Simulation summary

r²SCAN predicts that intermetallic Ti6IrSn2 (space group P-62m) has a unit cell volume of 163.3 Å³, a number of atoms in the cell of 9 and a volume per atom of 18.15 Å³.
PET-OMat-S (machine-learned potential) gives BeCd2SSe2 (space group Imm2) a unit cell volume (12 atoms) of 287.5 Å³.
r²SCAN gives intermetallic Cs3NaPb4 (space group Cmcm) a unit cell volume of 1444 Å³ and a number of formula units Z of 4.
HSE predicts that Ge3Si4C3 (space group Cm) has a unit cell volume of 283.8 Å³, a number of atoms in the cell of 20 and a volume per atom of 14.19 Å³.